Simulation summary

Task: estimate the r²SCAN+U result for MgFeF$_6$ (space group #12) (remark: the magnetic order is undecided).
Answer: total spin moment 4.0 μB per formula unit

Task: estimate the r2SCAN meta-GGA result for Sc8C3P2 (space group C2/m).
Answer: total magnetic moment 2.03 μB/formula unit

Task: estimate the DFT-LDA result for Ta$_3$WSi$_4$As$_4$ (space group #99).
Answer: total magnetic moment per formula unit 0.00 μB

Q: What does r2SCAN meta-GGA give for Au$_2$RuO$_6$ (space group #68)?
A: The magnetic moment is 0.00 μB/formula unit.

Task: estimate the r2SCAN meta-GGA result for Cs2WO4 (space group Pnma).
Answer: net magnetic moment 0.00 μB/formula unit

Q: What does DFT (PBEsol) give for Ti$_4$MoB$_2$HSe (space group #140)?
A: The magnetic moment is 0.00 μB per formula unit.

Task: estimate the r2SCAN meta-GGA result for TlBiF$_6$ (space group #31).
Answer: total spin moment 0.00 μB per formula unit

Q: What does DFT-LDA give for TiVMo$_2$O$_6$ (space group #146) (remark: doubtful; other calculations of this phase find no net moment)?
A: The M$_{tot}$ per f.u. is 0.97 μ_B.

Task: estimate the r2SCAN meta-GGA result for K$_2$CdO$_2$ (space group #72).
Answer: total magnetic moment 0.00 μB per formula unit

Q: What does r2SCAN meta-GGA give for zinc blende CuF?
A: The net moment is 0.1 μB/formula unit.

Task: estimate the r2SCAN meta-GGA result for Y$_3$Ga (space group #221).
Answer: net magnetic moment 1.63 μB/formula unit

Task: estimate the r²SCAN+U+rVV10 result for Mn$_4$O$_3$(AsO$_4$)$_2$ (space group #2).
Answer: net moment 0.00 μB/formula unit

Q: What does r²SCAN-L give for HfFeIr$_2$Co$_2$Ga$_2$ (space group #115) (remark: another spin order may be lower)?
A: The net moment is 4.12 μB/formula unit.

Task: estimate the r2SCAN meta-GGA result for Sr$_2$Al$_7$Ge (space group #99).
Answer: magnetic moment per formula unit 0.00 μB

Q: What does r2SCAN meta-GGA give for Y$_2$(O$_2$)$_3$ (space group #167)?
A: The total magnetic moment is 0.00 μB/formula unit.

Task: estimate the r2SCAN meta-GGA result for Th3Al2C (space group I4/mmm).
Answer: total magnetic moment 0.00 μB per formula unit

Task: estimate the r2SCAN meta-GGA result for LiRuO$_2$ (space group #58) (remark: the magnetic order is undecided).
Answer: magnetic moment per formula unit 0.25 μB

Q: What does r²SCAN+rVV10 give for Cs$_2$Po (space group #189)?
A: The total magnetic moment is 0.00 μB/formula unit.

Q: What does r2SCAN meta-GGA give for Na$_{16}$Pt$_7$GeH$_{16}$F$_{64}$ (space group #12)?
A: The net moment is 0.00 μB/formula unit.

Q: What does r2SCAN meta-GGA give for TbScNi$_2$Sb$_2$ (space group #115) (remark: 4f moments left out)?
A: The total magnetic moment is 0.00 μB per formula unit.

Q: What does r²SCAN+U give for K4CuMg3F12 (space group I4/mmm)?
A: The total spin moment is 1.0 μB/formula unit.

Task: estimate the r²SCANh result for Ra$_2$LaTaO$_6$ (space group #87).
Answer: M$_{tot}$ per f.u. 0.00 μ_B

Task: estimate the r2SCAN meta-GGA result for Cs$_2$KMn$_2$F$_9$ (space group #194) (remark: another spin order may be lower).
Answer: net magnetic moment 7.99 μB/formula unit

Q: What does r2SCAN meta-GGA give for Mn$_2$CuGa (space group #123) (remark: other calculations of this phase find no net moment)?
A: The net magnetic moment is 7.43 μB/formula unit.